{"compound": "AlCOSc", "space_group": "P6₃mc", "method": "r2SCAN", "hole Fröhlich coupling constant": 1.1, "Frohlich parameter (electron)": 1.0}
{"compound": "monoclinic O₆SbScSr₂", "method": "r2SCAN", "hole Fröhlich coupling constant": 5.2, "Frohlich parameter (electron)": 2.4}